At the optB88-vdW level, S7 Sb4 Si1 (P-3m1) shows a conventional cell volume of 289.2 Å³ and a number of formula units Z of 1.

At the r²SCAN level, Pd1 Sb1 Zr1 (P4/nmm) shows a conventional cell volume of 120.5 Å³ and a number of atoms in the cell of 6.